{"compound": "fcc Ni(100)/trigonal Te(10-10) junction", "method": "r²SCAN+rVV10", "closest atomic contact across the interface [Å]": 2.42, "interface dipole potential step ΔV [eV]": 0.582}